| Crystal | Space group | Theory | Remark | Result |
|---|---|---|---|---|
| Sc2GeSe | R-3m | HSE | - | unit-cell volume (hexagonal axes) 250.6 Å³; number of formula units Z 3 |
| Ti3MoAl2 | #164 | PET-OMat-S (machine-learned potential) | - | unit-cell volume (6 atoms) 96.67 Å³ |
| CeRh3 | #221 | B3LYP | - | unit-cell volume 68.08 Å³; number of atoms in the cell 4 |
| Sn4GeTe5 | #79 | GGA-PBEsol | - | unit-cell volume 599.2 Å³; number of formula units Z 2 |
| ordered Si0.5Ge0.25Sn0.25 | #25 | r²SCAN | - | unit-cell volume (4 atoms) 96.39 Å³ |
| Au | - | DFT-LDA | - | unit-cell volume 67.33 Å³; number of atoms in the cell 4 |
| YAl3N4 | Cm | PET-MAD-S 1.6 (machine-learned potential) | - | unit-cell volume 195.9 Å³; number of formula units Z 2; volume per atom 12.24 Å³ |
| RhPtAl2 | Cmmm | r2SCAN+SOC | - | unit-cell volume 110.4 Å³; number of formula units Z 2 |
| PdCuMg2 | #123 | PET-OMAD-S (machine-learned potential) | - | unit-cell volume (4 atoms) 61.59 Å³ |
| PbTiO2S | #25 | SevenNet-0 (machine-learned potential) | doubtful: it relaxed to a cell whose proportions differ from the given one's by over 8% | unit-cell volume 84.78 Å³; number of atoms in the cell 5; volume per atom 16.96 Å³ |
| RbPrS2 | R-3m | r2SCAN+rVV10 | - | unit-cell volume (hexagonal axes, Z = 3) 354.7 Å³ |
| NdAuIn | #189 | r²SCAN | - | unit-cell volume 218.8 Å³; number of atoms in the cell 9 |